Simulation summary

With r²SCAN, we obtain for a (010)-oriented LiFeAl2O6 surface (C2/m, monoclinic) (12.6 Å film) (remark: not the ground state) a net spin moment of 0.30 Bohr magnetons per atom.
Calculations on Y2Si5 (P1, triclinic) with r²SCAN yield a net spin moment of 0.00 Bohr magnetons per atom.
Calculations on C16H12CoO6 (P2_1/c, monoclinic) with r²SCAN+rVV10 yield a net spin moment of 0.00 Bohr magnetons per atom.
Calculations on ScMnSi2 (Pmmn, orthorhombic) with r²SCAN yield a net spin moment of 0.00 Bohr magnetons per atom.
With r²SCAN, we obtain for MnAuSb2 (Pm, monoclinic) a net spin moment of 0.97 Bohr magnetons per atom.
With r²SCAN, we obtain for CaAg2 (Imma, orthorhombic) a net spin moment of 0.00 Bohr magnetons per atom.
With r²SCAN, we obtain for SrCa3Zn (Cm, monoclinic) a net spin moment of 0.02 Bohr magnetons per atom.
With r²SCAN+U+rVV10, we obtain for TlCrI4 (C2/c, monoclinic) a net spin moment of 0.00 Bohr magnetons per atom.
Calculations on Mn2HF3 (P2/m, monoclinic) with r²SCAN+U yield a net spin moment of 0.00 Bohr magnetons per atom.
With PBEsol, we obtain for ScNi (Pm-3m, cubic) a net spin moment of 0.00 Bohr magnetons per atom.
With r²SCAN, we obtain for CoNi3Ag4 (R3m, rhombohedral) a net spin moment of 0.50 Bohr magnetons per atom.
With r²SCAN+rVV10, we obtain for La5Al2Se2 (Cmce) a net spin moment of 0.09 Bohr magnetons per atom.
Calculations on Sc3Ga5O12 (Ia-3d, cubic) with r²SCAN yield a net spin moment of 0.00 Bohr magnetons per atom.
With r²SCAN+rVV10, we obtain for CoMoTe4 (P3m1, trigonal) a net spin moment of 0.00 Bohr magnetons per atom.
With r²SCAN, we obtain for Ti3Mn4GaH (P4/mmm, tetragonal) a net spin moment of 0.00 Bohr magnetons per atom.
Calculations on Sr2YCo3O8 (I4/mcm, tetragonal) with PBE+U yield a net spin moment of 0.00 Bohr magnetons per atom.
Calculations on Cr4Fe (I4/m, tetragonal) with r²SCAN yield a net spin moment of 0.48 Bohr magnetons per atom.
With r²SCAN+rVV10, we obtain for La5SbTe4 (I4/m, tetragonal) a net spin moment of 0.00 Bohr magnetons per atom.
Calculations on Cu3VO3 (P-31m, trigonal) with r²SCAN+U yield a net spin moment of 0.00 Bohr magnetons per atom.
With r²SCAN, we obtain for Mg2MnVN4 (Pmn2_1, orthorhombic) a net spin moment of 0.00 Bohr magnetons per atom.
Calculations on TiNb3Te6 (P6_322, hexagonal) with r²SCAN+rVV10 (remark: the magnetic order is undecided) yield a net spin moment of 0.11 Bohr magnetons per atom.
With r²SCAN, we obtain for V2CrCo (P4/mmm, tetragonal) a net spin moment of 0.30 Bohr magnetons per atom.
With PBEsol, we obtain for Y9HgTaMo5O32 (P2, monoclinic) a net spin moment of 0.00 Bohr magnetons per atom.
With HSE06, we obtain for TiVMn2S8 (P-1) a net spin moment of 0.58 Bohr magnetons per atom.
With r²SCAN+rVV10, we obtain for La3YBi3 (P2_13, cubic) a net spin moment of 0.38 Bohr magnetons per atom.
Calculations on Ti5WAl2 (I4/mmm, tetragonal) with r²SCAN yield a net spin moment of 0.00 Bohr magnetons per atom.
With r²SCAN, we obtain for SrCa3O4 (Cmmm, orthorhombic) a net spin moment of 0.00 Bohr magnetons per atom.
Calculations on BaCuV2O7 (Pnma, orthorhombic) with r²SCAN yield a net spin moment of 0.09 Bohr magnetons per atom.
With r²SCAN+U, we obtain for Fr2NaCeI6 (Fm-3m, cubic) a net spin moment of 0.10 Bohr magnetons per atom.
Calculations on Ni7AlAs2 (I4/mmm, tetragonal) with r²SCAN yield a net spin moment of 0.00 Bohr magnetons per atom.
With r²SCAN, we obtain for Ta6V5Ru (Immm, orthorhombic) a net spin moment of 0.02 Bohr magnetons per atom.
With PBEsol, we obtain for Ir3Ni2 (R-3m) (remark: doubtful: two programs disagree under PBEsol) a net spin moment of 0.09 Bohr magnetons per atom.